DFT results

Crystal & Space group & Method & Remark & Result \\
\hline
SrAlSi & P$\bar{6}$m2 & DFT-r2SCAN & - & unit-cell volume (Z = 1) 74.82 Å³ \\
LaScNi$_{2}$Ga$_{2}$ & P$\bar{3}$m1 & DFT-r2SCAN & - & unit cell volume 110.3 Å³; number of atoms in the cell 6; volume per atom 18.38 Å³ \\
YSc$_{7}$In$_{4}$N$_{12}$ & I4mm & DFT-r2SCAN & - & volume of the unit cell 581.6 Å³; number of formula units Z 2 \\
hematite (Fe$_{2}$O$_{3}$) & - & r2SCAN+U & - & unit-cell volume (hexagonal axes) 304.2 Å³; number of formula units Z 6 \\
PbAs$_{2}$O$_{6}$ & P$\bar{3}$1m & MACE-MPA-0 (machine-learned potential) & - & unit-cell volume (Z = 1) 120.0 Å³ \\
YMnFeSi2 & C2 & PET-OMat-S (machine-learned potential) & - & volume of the unit cell 459.3 Å³; number of formula units Z 6 \\
CsRbAu2 & Amm2 & DFT-r2SCAN & - & unit cell volume (8 atoms) 305.6 Å³ \\
Na$_{4}$Zr$_{2}$Se$_{3}$S$_{3}$ & Cm & PBEsol0+SOC & - & volume of the conventional unit cell 552.2 Å³; number of formula units Z 2 \\
wurtzite CuI & P63mc & DFT-PBE & - & unit-cell volume (Z = 2) 112.1 Å³ \\
KCuOF$_{2}$ & P4/mmm & DFT-r2SCAN & - & cell volume (Z = 1) 62.45 Å³ \\
Hf$_{5}$Bi$_{4}$ & I4/m & r2SCAN+rVV10 & - & unit cell volume (18 atoms) 463.7 Å³ \\
NbTi2Ru3 & P4/mmm & OFR2 & - & volume of the unit cell 87.95 Å³; number of formula units Z 1; volume per atom 14.66 Å³ \\
WC-type MoN & P$\bar{6}$m2 & PET-MAD-S 1.6 (machine-learned potential) & - & volume of the unit cell (Z = 1) 20.20 Å³ \\
Ti2RuCu2 & I4/mmm & DFT (LDA) & - & cell volume (10 atoms) 129.8 Å³ \\
MnFeCoNi & P4mm & PET-OMat-S (machine-learned potential) & - & volume of the unit cell (Z = 1) 43.38 Å³ \\
LiMgP & P4/nmm & LAK & - & unit cell volume (6 atoms) 113.2 Å³ \\
Fe & I4/mmm & DFT (LDA) & doubtful & cell volume 19.36 Å³; number of atoms in the cell 2; volume per atom 9.680 Å³ \\
SnSi$_{3}$ & R3m & BLYP & - & cell volume (hexagonal axes) 608.5 Å³; number of formula units Z 6 \\
GeSb$_{2}$Se$_{5}$ & P$\bar{1}$ & r2SCAN+rVV10 & - & volume of the conventional unit cell 479.7 Å³; number of formula units Z 2 \\
SrAl$_{2}$S$_{4}$ & I422 & DFT-PBEsol & - & unit-cell volume (Z = 2) 318.8 Å³ \\
Cs$_{3}$HfIBr$_{6}$ & P4/mbm & r2SCAN+rVV10 & - & conventional cell volume (22 atoms) 864.4 Å³; volume per atom 39.29 Å³ \\
KTlSi & P$\bar{6}$m2 & DFT-r2SCAN & - & cell volume 96.36 Å³; number of atoms in the cell 3 \\
ZrSi$_{2}$C$_{3}$ & P3m1 & DFT (LDA) & - & unit cell volume (12 atoms) 143.1 Å³ \\
ordered In$_{0.75}$Ga$_{0.25}$Se & Cmmm & DFT-PBEsol & - & conventional cell volume (16 atoms) 377.1 Å³; volume per atom 23.57 Å³ \\
Au3In & P63/mmc & DFT-r2SCAN & - & cell volume (Z = 2) 147.0 Å³; volume per atom 18.37 Å³ \\
ordered PbSe$_{0.5}$Te$_{0.5}$ & C2/m & DFT-HSE06 & - & unit cell volume 767.3 Å³; number of atoms in the cell 24 \\
Nb$_{2}$WMoSe$_{8}$ & Imm2 & PBE+D3(BJ) & - & unit cell volume 490.7 Å³; number of atoms in the cell 24 \\
RaBe$_{2}$As$_{2}$ & P$\bar{3}$m1 & DFT-r2SCAN & - & volume of the conventional unit cell (Z = 1) 108.1 Å³ \\
NbMoCo$_{4}$ & P$\bar{3}$m1 & SevenNet-0 (machine-learned potential) & - & volume of the conventional unit cell 149.8 Å³; number of atoms in the cell 12 \\
Nd$_{2}$ZnVO$_{6}$ & P4/mmm & MACE-MPA-0 (machine-learned potential) & - & cell volume V 120.4 Å³; number of formula units Z 1 \\
CaFeSi$_{2}$ & Cmcm & MACE-MPA-0 (machine-learned potential) & - & unit cell volume (Z = 4) 277.5 Å³ \\
In$_{3}$As$_{2}$P & P3m1 & DFT-PBEsol & - & unit cell volume (6 atoms) 163.8 Å³ \\